DFT results

Formula	Symmetry	Functional	Result
tetragonal GaMnSi	I4/mmm, no. 139	r2SCAN	cell volume V (12 atoms) 158.4 Å³
delafossite CuGaO<sub>2</sub>	R-3m, no. 166	PET-OMat-S+D3(BJ) (machine-learned potential)	unit cell volume (hexagonal axes) 133.3 Å³; number of formula units Z 3
cubic Ir<sub>2</sub>Sr	Fd-3m, no. 227	PET-OMat-S (machine-learned potential)	unit-cell volume 465.8 Å³; number of atoms in the cell 24
orthorhombic Al<sub>3</sub>Fe<sub>4</sub>Ni	Cmmm, no. 65	PET-OMat-S (machine-learned potential)	unit cell volume 185.9 Å³; number of atoms in the cell 16